Formula, Space group, Method, V orbital magnetic moment (spin quantization axis along c) [μB], Orbital moment per V atom (M ∥ a) [μB]
Rb4VSe4, P42/nmc, r²SCAN with spin–orbit coupling, -0.014, -0.018